Computed values

Formula	Symmetry	System	experimental value	Method	Result
Bi1 C1 La3	No. 62	-	-	r2SCAN+rVV10	energy above hull (E_hull) 0.0 meV atom⁻¹; cohesive energy of the solid 5.26 eV per atom; electronic DOS g(EF) 0.35 per eV per atom; Sommerfeld parameter γ from the bare DOS at EF 4.15 mJ/(mol K²); density ρ 7.52 g cm⁻³; SOC-corrected formation energy -0.666 eV per atom
Pd6 Sn1 Ti1	No. 123	-	-	r2SCAN meta-GGA	energy above hull (E_hull) 0.0 meV atom⁻¹; cohesive energy of the solid 4.65 eV per atom; electronic DOS g(EF) 0.23 per eV per atom; Sommerfeld parameter γ from the bare DOS at EF 4.32 mJ/(mol K²); density ρ 10.86 g cm⁻³; SOC-corrected formation energy -0.578 eV per atom
Sr2Pd4Sn3	Cmce	-	-	r2SCAN meta-GGA	energy above hull (E_hull) 31 meV atom⁻¹; cohesive energy of the solid 4.02 eV per atom; electronic DOS g(EF) 0.43 per eV per atom; Sommerfeld parameter γ from the bare DOS at EF 9.09 mJ/(mol K²); density ρ 8.05 g cm⁻³; SOC-corrected formation energy -0.710 eV per atom
Ba1 In2 S2 Te2	No. 66	-	-	r2SCAN+rVV10	isochoric heat capacity CV at T = 50 K 78.4 J/(mol K); isochoric heat capacity CV at T = 100 K 126.7 J/(mol K); isochoric heat capacity CV at T = 200 K 158.2 J/(mol K); isochoric heat capacity CV at T = 298 K 166.6 J/(mol K); isochoric heat capacity CV at T = 600 K 172.2 J/(mol K); isochoric heat capacity CV at T = 1000 K 173.6 J/(mol K)
Ag3In IMC	-	-	-	r2SCAN meta-GGA	relative volume of formation -6.12 %; formation enthalpy ΔHf -15.88 kJ/mol; energy above the convex hull of competing phases 1.72 kJ/mol; Young's modulus (Y) 61.100 GPa; bulk modulus B 91.4 GPa; rigidity modulus 22.0 GPa
Ca3 Pd2 Zn4	No. 12	-	-	r2SCAN meta-GGA	energy above hull (E_hull) 62 meV atom⁻¹; cohesive energy of the solid 2.73 eV per atom; electronic DOS g(EF) 0.57 per eV per atom; Sommerfeld parameter γ from the bare DOS at EF 12.15 mJ/(mol K²); density ρ 5.25 g cm⁻³
Ca3 Ga2 Pd3	No. 63	-	-	r2SCAN meta-GGA	energy above hull (E_hull) 46 meV atom⁻¹; cohesive energy of the solid 3.78 eV per atom; electronic DOS g(EF) 0.51 per eV per atom; Sommerfeld parameter γ from the bare DOS at EF 9.68 mJ/(mol K²); density ρ 5.63 g cm⁻³
B1 Fe1	No. 63	strained +4.5% in shear between [100] and [001]	unstrained B1 Fe1 (Pnma): Sommerfeld coefficient 10.33 mJ/(mol K²)	PBEsol+DMFT	electronic specific heat coefficient Cel/T 28.16 mJ/(mol K²)